Crystal, Space group, System, Theory, Remark, Pairing energy for N_S^{×} + V_Mo^{×} → (N_S–V_Mo)^{×} (energy released on pairing) [eV]
molybdenite (moly disulfide), "P63/mmc, no. 194", vacancy-N pair (V_Mo–N_S), hybrid DFT (HSE06), N_S–v_Mo can rearrange into a lower defect, 0.63